DFT results

* Nb5Te4 [I4/m], Bi substituting for Nb (12-fold site), 1 in 15: r2SCAN energy of substitution 2.1 eV
* Zr3C2 [P-3m1, no. 164], -0.75% biaxial strain in the (11-20) plane: HSE06 calculated bandgap energy 0.0 eV
* Nb2PtAl [P4/mmm]: r2SCAN N_4d(EF) of Nb in states/(eV·Nb atom) 0.93, N_5d(EF) of Pt in states/(eV·Pt atom) 0.36, N_3p(EF) of Al in states/(eV·Al atom) 0.17
* tetragonal TmAgTe2, p-type carriers: r2SCAN + SOC (remark: The undoped crystal's own electrons and holes change the coefficient by 10 μV/K or more up to 10¹⁸ per cm³ at 900 K, and the second set's often at heavier doping and lower temperature too. Those values hang on the gap, and on giving electrons and holes the same relaxation time. r2SCAN usually makes a gap too narrow. In the DFT code and without spin-orbit coupling, HSE06 gives these bands a gap of 1.40 eV) thermoelectric power at 900 K and a carrier density of 1e+18 cm⁻³ 580 uV/K, thermoelectric power at 900 K and a carrier density of 1e+19 cm⁻³ 414 uV/K, thermoelectric power at 900 K and a carrier density of 1e+20 cm⁻³ 233 uV/K, thermoelectric power at 900 K and a carrier density of 1e+21 cm⁻³ 107 uV/K
* FeCo3Ga2(100) slab [P4/mmm, no. 123], terminated by half a layer of FeGa2, with 3 Co beneath: r2SCAN γ_surf 2.5 J/m^2
* PdZr3S6 [R-3, no. 148]: r2SCAN modulus of elasticity in shear 25.2 GPa, Young's modulus 66.3 GPa, ν 0.32, density 4.55 g/cc, B 59.7 GPa, universal anisotropy index (5G_V/GR + KV/KR − 6) 4.2
* LiCaRuGa3 [R3m, no. 160], +1.5% biaxial strain in the (0001) plane: HSE06 softest optical mode frequency at q = 0 (negative if unstable) 112.8 1/cm
* CsNaOsCl6 [C2]: r2SCAN+rVV10 hole effective mass along the a axis 3.1 m0
* Ca2NiRh4Sb3 [P-4m2]: r2SCAN total magnetic moment per atom 0.1 μ_B/atom
* C16H16Cl2N4O6 [P-1, no. 2]: r2SCAN+rVV10 shifted to the HSE06 gap energy at which direct absorption first reaches 1 per micrometre 3.61 eV, calculated absorption onset relative to the band gap 0.03 eV, energy at which direct absorption first reaches 10 per micrometre 3.93 eV, direct contribution to the absorption coefficient at 589 nm 0.00 per μm, maximum theoretical PV efficiency for a 0.5-micrometer-thick absorber (direct absorption only) 0.8 %
* zinc-blende CdTe [F-43m, no. 216], defect pair of a Cd monovacancy and Na substituting for Cd: r2SCAN (−/3−) defect level above the top of the valence band 0.81 eV
* Dy2Rh3Ge5 [Ibam]: r2SCAN maximum ρλ over the transport axes 33.8 ×10⁻¹⁶ Ω m²
* Rb3DyTm2O6 [C2/m]: r2SCAN n-type DOS effective mass 1.3 m0, NC (300 K) 3.7e+19 per cm³, splitting between the lowest and second-lowest conduction bands 0.94 eV, effective mass (holes) 2.3 m0, density-of-states mass md* for holes 6.8 m0, NV (300 K) 4.4e+20 per cm³
* Sc5MgGa3 [P63/mcm, no. 193]: r2SCAN V/N 20 A^3/atom
* K2TbTmS4 [P2/m, no. 10]: r2SCAN+rVV10 effective mass of electrons along the crystallographic b axis 0.50 m0, effective electron mass at 3° to the a direction 0.52 m0, electron mass 3° off the ab-plane normal 0.74 m0
* MgRuZn [Imma, no. 74]: r2SCAN interband contribution to ε2 at 0.5 eV 35, interband contribution to ε2 at 0.75 eV 31, interband contribution to ε2 at 1 eV 29, interband contribution to ε2 at 1.25 eV 20, interband contribution to ε2 at 1.5 eV 17, interband contribution to ε2 at 2 eV 24
* Ta2V3CN4 [P3m1, no. 156]: PBEsol mean density of states in a window of roughly ±0.2 eV centred on EF 0.416 states/eV per atom, shear modulus (VRH average) 232.0 GPa, E_VRH 567.0 GPa, C11 620.7 GPa, C12 198.5 GPa, C13 144.2 GPa
* Ag(111)/Lu2SiO5(11-1) junction: r2SCAN+rVV10 shortest interfacial contact distance 2.25 Å, interfacial dipole 1.18 eV
* Na2Tl2B10O17 [C2/c, no. 15]: r2SCAN B/G ratio 1.12, speed of sound (longitudinal) 3.79 km s⁻¹, shear wave velocity 2.42 km s⁻¹, Debye velocity 2.66 km s⁻¹, ΘD 346 K, amorphous limit of the lattice thermal conductivity 0.92 W m-1 K-1
* CdZnSnSe4 [I-4, no. 82], +2% biaxial strain in the (001) plane, other dimensions held: r2SCAN softest optical mode frequency at q = 0 (negative if unstable) 58.76 1/cm
* Sc2Zn [Pnma]: r2SCAN Zn-site Vzz -2.74 ×10²¹ V/m², quadrupole asymmetry parameter for zinc 0.89, unsigned quadrupole coupling constant (QCC) of Zn 8.07 MHz, frequency of the uppermost Zn NQR line 2.17 MHz
* Ba3Sn2S7 [P21/c], 119Sn Mössbauer spectrum: r2SCAN+rVV10 site-averaged isomer shift δIS (CaSnO3 or SnO2 reference) 1.29 mm/s
* SrMg2PtIn(100) slab [I4mm, no. 107], 13.1 Å film: LDA mean density of states in a window of roughly ±0.2 eV centred on EF 0.548 states/eV per atom
* SrMnO2Cl [Cmcm, no. 63]: r2SCAN+U unsigned quadrupole coupling constant (QCC) of Mn 87.0 MHz, frequency of the uppermost Mn NQR line 26.0 MHz, O-site Vzz -3.26 ×10²¹ V/m², quadrupole asymmetry parameter for oxygen 0.36, unsigned quadrupole coupling constant (QCC) of O 2.02 MHz, frequency of the uppermost O NQR line 0.591 MHz